With DFT (LDA), we obtain for Hf2CN in P4/mmm, tetragonal (remark: doubtful: it includes the strain energy of another functional's geometry) an energy of mixing from HfC and HfN in the Fm-3m structure of -61.01 meV/atom.